{"compound": "Al2IClBr4", "space_group": "P1", "method": "HSE06+D3(BJ)", "bulk modulus [GPa]": 21}
{"compound": "ScMgPtAu", "space_group": "F-43m", "method": "r2SCAN", "bulk modulus [GPa]": 122}